Simulation summary

[r2SCAN] BaCu6As2 (P4/mmm): average QTAIM charge of Ba = 1.34 e, average QTAIM charge of Cu = 0.06 e, average QTAIM charge of As = -0.85 e
[r2SCAN] Cu3Au-type Ir3Sc: average QTAIM charge of Sc = 1.64 e, average QTAIM charge of Ir = -0.55 e
[r2SCAN] tetragonal Mo2V (#139): average QTAIM charge of V = 0.68 e, average QTAIM charge of Mo = -0.34 e
[r²SCAN+U+rVV10] Mn(OH)Br (C2/m): average QTAIM charge of Mn = 1.48 e, average QTAIM charge of O = -1.35 e, average QTAIM charge of H = 0.59 e, average QTAIM charge of Br = -0.72 e
[r²SCAN+rVV10] tetragonal NbTl2SCl5 (#107): average QTAIM charge of Tl = 0.79 e, average QTAIM charge of Nb = 2.28 e, average QTAIM charge of S = -0.73 e, average QTAIM charge of Cl = -0.63 e
[r2SCAN] Y3Co4Ge4 (Immm): average QTAIM charge of Y = 1.71 e, average QTAIM charge of Co = -0.51 e, average QTAIM charge of Ge = -0.77 e
[r²SCAN+rVV10] Ag2Te (P4212): average QTAIM charge of Ag = 0.11 e, average QTAIM charge of Te = -0.21 e
[r2SCAN] BaZnGa3 (I-4m2): average QTAIM charge of Ba = 1.20 e, average QTAIM charge of Zn = -0.14 e, average QTAIM charge of Ga = -0.35 e